Task: estimate the r²SCAN result for a-B₇P₅W₁₉Zr₆₉ (remark: a learned potential made the glass; this method failed its lab check).
Answer: overall thermal conductivity λ at room temperature 4.98 W m-1 K-1, electronic thermal conductivity at room temperature 4.47 W m-1 K-1 and lattice thermal conductivity at room temperature 0.51 W m-1 K-1